Simulation summary

Formula & Space group & Functional & Remark & Result \\
\hline
Al$_{4}$Se$_{3}$S & P3m1, #156 & PET-MAD-S 1.6+D3(BJ) (machine-learned potential) & - & cell volume V 192.5 Å³; number of formula units Z 1 \\
AlIn3AsSb3 & Cm & PET-OMat-S (machine-learned potential) & - & cell volume V 527.5 Å³; number of formula units Z 2; volume per atom 32.97 Å³ \\
VPtS$_{2}$Se$_{2}$ & Pm, #6 & PBE+D3(BJ) & - & cell volume V (Z = 1) 112.2 Å³; volume per atom 18.70 Å³ \\
rhombohedral Al$_{4}$C$_{3}$ & - & PBE+D3 & - & cell volume V (hexagonal axes, Z = 3) 239.1 Å³ \\
In4AlP5 & Imm2 & PET-MAD-S 1.6 (machine-learned potential) & - & cell volume V 491.5 Å³; number of atoms in the cell 20; volume per atom 24.58 Å³ \\
ZrTaZn$_{4}$ & F$\bar{4}$3m, #216 & DFT (r2SCAN) & - & cell volume V 372.7 Å³; number of atoms in the cell 24 \\
MgHf$_{2}$In$_{5}$ & Pbam, #55 & DFT (r2SCAN) & - & cell volume V 345.8 Å³; number of atoms in the cell 16; volume per atom 21.61 Å³ \\
NiAs-type TiTe & P63/mmc & DFT (r2SCAN) & - & cell volume V (Z = 2) 85.37 Å³ \\
Ge3Si3C4 & R3m & SevenNet-l3i5 (machine-learned potential) & - & cell volume V (hexagonal axes) 372.5 Å³; number of atoms in the cell 30 \\
Sc3SbSe2Te4 & Pm & HSE06+D3 & - & cell volume V (10 atoms) 285.0 Å³ \\
NaScGaZr$_{2}$N$_{5}$ & P3m1, #156 & r2SCANh & - & cell volume V 123.0 Å³; number of formula units Z 1 \\
PbS$_{2}$ & Pa$\bar{3}$, #205 & DFT (r2SCAN) & - & cell volume V 332.4 Å³; number of formula units Z 4 \\
In3BAs4 & Cm & PET-MAD-S 1.6 (machine-learned potential) & - & cell volume V (Z = 2) 385.9 Å³ \\
ZnPbHg6Se8 & Pm & DFT-PBEsol & - & cell volume V 465.2 Å³; number of formula units Z 1 \\
ZrSn$_{2}$PtSe$_{8}$ & P2/m, #10 & HSE06+D3 & - & cell volume V 309.2 Å³; number of formula units Z 1; volume per atom 25.77 Å³ \\
Cs$_{4}$PtO$_{4}$ & C2/m, #12 & DFT-PBEsol & - & cell volume V 423.6 Å³; number of atoms in the cell 18; volume per atom 23.53 Å³ \\
K$_{2}$CrSe$_{2}$ & Ibam, #72 & DFT (r2SCAN) & not the ground state & cell volume V (20 atoms) 606.5 Å³; volume per atom 30.32 Å³ \\
Y$_{2}$Mn$_{2}$CoNiGe$_{4}$ & C222, #21 & hybrid DFT (HSE06) & doubtful: the cell isn't fully relaxed & cell volume V 349.0 Å³; number of atoms in the cell 20 \\
GaIn3O6 & R3 & DFT-PBEsol & - & cell volume V (hexagonal axes) 358.4 Å³; number of formula units Z 3; volume per atom 11.95 Å³ \\
GaZrCN & R3m & OFR2 & - & cell volume V (hexagonal axes) 151.7 Å³; number of formula units Z 3 \\
HfTaN & P4/nmm & hybrid DFT (HSE06) & - & cell volume V 84.63 Å³; number of atoms in the cell 6 \\
bcc K & - & PBE+D4 & - & cell volume V 140.9 Å³; number of atoms in the cell 2; volume per atom 70.47 Å³ \\
hexagonal LiZnSb & - & WC & - & cell volume V (6 atoms) 119.1 Å³; volume per atom 19.85 Å³ \\
CuPdTe$_{3}$ & P2$_{1}$/m, #11 & r2SCAN+rVV10 & - & cell volume V 252.0 Å³; number of formula units Z 2 \\